Computed values

When the sodium iridium telluride NaIrTe<sub>2</sub> [R3m] is calculated with DFT-PBEsol, the lowest optical phonon at the zone centre (negative if imaginary) is 87.98 cm⁻¹.
We ran DFT (r2SCAN) on Ge3C [R-3m] (+2.4% biaxial strain in the (0001) plane, other dimensions held) and found that its lowest optical phonon at the zone centre (negative if imaginary) is 58.53 cm⁻¹.